DFT results

compound; symmetry; method; remark; result
terbium tungsten boride Tb3WB7; Cmcm; r2SCAN + spin-orbit coupling; The undoped crystal's own electrons and holes change the coefficient by 10 μV/K or more up to 10²¹ per cm³ at 300 K, up to 10²¹ at 600 K and up to 10²¹ at 900 K, and the second set's often at heavier doping and lower temperature too. Those values, of which some even have their sign reversed, hang on the overlap, and on giving electrons and holes the same relaxation time. r2SCAN can close a real gap. In the DFT code and without spin-orbit coupling, HSE06 gives these bands no gap; "undoped electrical conductivity over relaxation time along the c axis at 300 K 34 ×10¹⁸ per Ω m s; undoped electrical conductivity over relaxation time along the c axis at 600 K 44 ×10¹⁸ per Ω m s; undoped electrical conductivity over relaxation time along the c axis at 900 K 52 ×10¹⁸ per Ω m s"
CuAlTeSe; Cc; r2SCAN + spin-orbit coupling; -; "largest principal value of the undoped σ/τ tensor at 900 K 0.00056 ×10¹⁸ per Ω m s; electrical conductivity divided by relaxation time (undoped, second-best conducting axis, 900 K) 0.00053 ×10¹⁸ per Ω m s; σ_3/τ (undoped, 900 K) 0.00051 ×10¹⁸ per Ω m s"
Ca3SiO; Pnma; r2SCAN + spin-orbit coupling; The undoped crystal's own electrons and holes change the coefficient by 10 μV/K or more up to 10¹⁸ per cm³ at 600 K and up to 10¹⁹ at 900 K, and the second set's often at heavier doping and lower temperature too. Those values hang on the gap, and on giving electrons and holes the same relaxation time. r2SCAN usually makes a gap too narrow. HSE06 gives these bands a gap of 0.62 eV; "electrical conductivity per relaxation time σ/τ of the undoped material at 600 K 0.22 ×10¹⁸ per Ω m s; electrical conductivity per relaxation time σ/τ of the undoped material at 900 K 1.1 ×10¹⁸ per Ω m s"
Ag2GeS3; Imm2; r2SCAN + spin-orbit coupling; The undoped crystal's own electrons and holes change the coefficient by 10 μV/K or more up to 10¹⁹ per cm³ at 300 K, up to 10²⁰ at 600 K and up to 10²⁰ at 900 K, and the second set's often at heavier doping and lower temperature too. Those values, of which some even have their sign reversed, hang on the gap, and on giving electrons and holes the same relaxation time. r2SCAN usually makes a gap too narrow. HSE06 gives these bands a gap of 0.80 eV; "undoped electrical conductivity over relaxation time along the c axis at 300 K 0.055 ×10¹⁸ per Ω m s; undoped electrical conductivity over relaxation time along the c axis at 600 K 0.54 ×10¹⁸ per Ω m s; undoped electrical conductivity over relaxation time along the c axis at 900 K 1.3 ×10¹⁸ per Ω m s"
HfTiS4; C2/m; r2SCAN + spin-orbit coupling; The undoped crystal's own electrons and holes change the coefficient by 10 μV/K or more up to 10¹⁸ per cm³ at 600 K and up to 10¹⁹ at 900 K, and the second set's often at heavier doping and lower temperature too. Those values hang on the gap, and on giving electrons and holes the same relaxation time. r2SCAN usually makes a gap too narrow. HSE06 gives these bands a gap of 1.09 eV; "σ_3/τ (undoped, 300 K) 6.1e-05 ×10¹⁸ per Ω m s; σ_3/τ (undoped, 600 K) 0.050 ×10¹⁸ per Ω m s; σ_3/τ (undoped, 900 K) 0.62 ×10¹⁸ per Ω m s"
zinc rhodium oxide spinel; -; r2SCAN + spin-orbit coupling; The undoped crystal's own electrons and holes change the coefficient by 10 μV/K or more up to 10¹⁸ per cm³ at 900 K, and the second set's often at heavier doping and lower temperature too. Those values hang on the gap, and on giving electrons and holes the same relaxation time. r2SCAN usually makes a gap too narrow. HSE06 gives these bands a gap of 2.92 eV; electrical conductivity per relaxation time σ/τ of the undoped material at 900 K 0.0086 ×10¹⁸ per Ω m s
Zn2Si2AsP3; C2; HSE06 + spin-orbit coupling; -; electrical conductivity per relaxation time σ/τ of the undoped material at 900 K 6.3e-05 ×10¹⁸ per Ω m s
Zn4TeSe3; P-43m; r2SCAN + spin-orbit coupling; -; electrical conductivity per relaxation time σ/τ of the undoped material at 900 K 0.00060 ×10¹⁸ per Ω m s